DFT results

anisotropic Eliashberg theory in PBEsol predicts that AlB2-type tantalum diboride has a T_c (aniso. Eliashberg) of 11.7 K.

anisotropic Eliashberg theory in PBEsol predicts that C40 niobium disilicide (space group No. 180) has a T_c (aniso. Eliashberg) of 0.2 K. Experimentally, NbSi2 (P6222) has a superconducting temperature of 0.13 K.

anisotropic Eliashberg theory in PBEsol predicts that Ti3SiC2 (space group P63/mmc) has a T_c (aniso. Eliashberg) of 0.0 K.